La2B3C2 in P2/m, #10 was studied in DFT (r2SCAN), where its unit-cell volume (Z = 1) equals 104.4 Å³ and its volume per atom equals 14.92 Å³.
Within r2SCAN+rVV10, NaGaSe2 in I4/mcm is found to have a unit-cell volume (Z = 4) of 361.4 Å³.
Within MS-PBEl, YTlPbI6 in P312 is found to have a unit-cell volume (Z = 1) of 450.2 Å³.
In3Te4 in Fd-3m, #227 was studied in DFT (r2SCAN), where its unit-cell volume equals 1930 Å³, its number of atoms in the cell equals 56 and its volume per atom equals 34.46 Å³.
Fe5CoTe6 in R-3, #148 was studied in PET-OMat-S (machine-learned potential), where its unit-cell volume (hexagonal axes) equals 679.1 Å³ and its number of formula units Z equals 3.
ordered Mg0.5Zn0.5Te in P63mc, #186 was studied in DFT (PBEsol), where its unit-cell volume equals 245.1 Å³ and its number of atoms in the cell equals 8.
Within DFT (PBEsol), Ce2NiRh5B2 in I4/mmm, #139 is found to have a unit-cell volume of 287.0 Å³ and a number of formula units Z of 2.
α-KYbW2O8 was studied in optB86b-vdW, where its unit-cell volume (Z = 4) equals 625.4 Å³.
Cd2AsCl2 in P21/c, #14 was studied in DFT (r2SCAN), where its unit-cell volume equals 522.2 Å³ and its number of formula units Z equals 4.
Sc3Se4 in I4132, #214 was studied in r2SCAN+rVV10, where its unit-cell volume equals 1271 Å³ and its number of atoms in the cell equals 56.
MgCN2 in R-3m was studied in MACE-MPA-0 (machine-learned potential), where its unit-cell volume (hexagonal axes) equals 138.2 Å³ and its number of formula units Z equals 3.
LaAlSe2 in Pmn21, #31 was studied in DFT (r2SCAN), where its unit-cell volume equals 196.3 Å³ and its number of atoms in the cell equals 8.